Computed values

HfNi<sub>4</sub>Rh in F-43m, #216 by r²SCAN -> principal EFG component V<sub>zz</sub> at the Hf site 0.00 ×10²¹ V/m², principal EFG component V<sub>zz</sub> at the Ni site 1.01 ×10²¹ V/m², electric field gradient asymmetry η at the nickel nucleus 0.00, absolute value of eQV_zz/h at the nickel nucleus 3.95 MHz, highest NQR transition frequency for Ni 1.97 MHz, principal EFG component V<sub>zz</sub> at the Rh site 0.00 ×10²¹ V/m²
Cl<sub>8</sub>H<sub>2</sub>IrRb in P-1, #2 by r2SCAN+rVV10 -> principal EFG component V<sub>zz</sub> at the Rb site 0.52 ×10²¹ V/m², electric field gradient asymmetry η at the rubidium nucleus 0.27, absolute value of eQV_zz/h at the rubidium nucleus 1.66 MHz, highest NQR transition frequency for Rb 0.842 MHz, principal EFG component V<sub>zz</sub> at the H site 1.94 ×10²¹ V/m², electric field gradient asymmetry η at the hydrogen nucleus 0.02
Ti3Pd12Zn in P4/mmm by r²SCAN -> principal EFG component V<sub>zz</sub> at the Zn site 0.84 ×10²¹ V/m², electric field gradient asymmetry η at the zinc nucleus 0.00, absolute value of eQV_zz/h at the zinc nucleus 2.49 MHz, highest NQR transition frequency for Zn 0.746 MHz
Cl<sub>8</sub>RbTlZn<sub>2</sub> in P-1, #2 by r2SCAN+rVV10 -> principal EFG component V<sub>zz</sub> at the Zn site 4.54 ×10²¹ V/m², electric field gradient asymmetry η at the zinc nucleus 0.98, absolute value of eQV_zz/h at the zinc nucleus 13.4 MHz, highest NQR transition frequency for Zn 3.56 MHz
B<sub>6</sub>ScTi<sub>2</sub> in P6/mmm, #191 by r²SCAN -> principal EFG component V<sub>zz</sub> at the Sc site 0.97 ×10²¹ V/m², electric field gradient asymmetry η at the scandium nucleus 0.00, absolute value of eQV_zz/h at the scandium nucleus 5.17 MHz, highest NQR transition frequency for Sc 1.11 MHz, principal EFG component V<sub>zz</sub> at the Ti site 2.51 ×10²¹ V/m², electric field gradient asymmetry η at the titanium nucleus 0.00
InS<sub>2</sub>Zr in P3m1, #156 by r2SCAN+rVV10 -> principal EFG component V<sub>zz</sub> at the In site 7.95 ×10²¹ V/m², electric field gradient asymmetry η at the indium nucleus 0.00, absolute value of eQV_zz/h at the indium nucleus 148 MHz, highest NQR transition frequency for In 24.7 MHz, principal EFG component V<sub>zz</sub> at the Zr site -2.62 ×10²¹ V/m², electric field gradient asymmetry η at the zirconium nucleus 0.00
La<sub>4</sub>Ni<sub>3</sub>Rh in Pmm2, #25 by r²SCAN -> principal EFG component V<sub>zz</sub> at the Rh site 3.87 ×10²¹ V/m², electric field gradient asymmetry η at the rhodium nucleus 0.27
Au<sub>8</sub>MgPd<sub>2</sub> in Immm, #71 by r²SCAN -> principal EFG component V<sub>zz</sub> at the Mg site -0.72 ×10²¹ V/m², electric field gradient asymmetry η at the magnesium nucleus 0.39, absolute value of eQV_zz/h at the magnesium nucleus 3.45 MHz, highest NQR transition frequency for Mg 1.01 MHz, principal EFG component V<sub>zz</sub> at the Pd site -1.03 ×10²¹ V/m²
AgCLa<sub>2</sub> in Cmcm, #63 by r²SCAN -> principal EFG component V<sub>zz</sub> at the Ag site -11.2 ×10²¹ V/m², electric field gradient asymmetry η at the silver nucleus 0.66, principal EFG component V<sub>zz</sub> at the C site 0.49 ×10²¹ V/m², electric field gradient asymmetry η at the carbon nucleus 0.56
AsCsCuK in P2<sub>1</sub>/m, #11 by r2SCAN+rVV10 -> principal EFG component V<sub>zz</sub> at the Cs site -7.59 ×10²¹ V/m², electric field gradient asymmetry η at the cesium nucleus 0.42, absolute value of eQV_zz/h at the cesium nucleus 0.629 MHz, highest NQR transition frequency for Cs 0.132 MHz, principal EFG component V<sub>zz</sub> at the K site -0.47 ×10²¹ V/m², electric field gradient asymmetry η at the potassium nucleus 0.85
FeNi<sub>6</sub>Pt<sub>2</sub> in C2/m, #12 by r²SCAN -> principal EFG component V<sub>zz</sub> at the Fe site 0.61 ×10²¹ V/m², electric field gradient asymmetry η at the iron nucleus 0.39
Au<sub>2</sub>PRbS<sub>4</sub> in I222, #23 by r2SCAN+rVV10 -> principal EFG component V<sub>zz</sub> at the S site 17.6 ×10²¹ V/m², electric field gradient asymmetry η at the sulfur nucleus 0.88, absolute value of eQV_zz/h at the sulfur nucleus 29.6 MHz, highest NQR transition frequency for S 16.6 MHz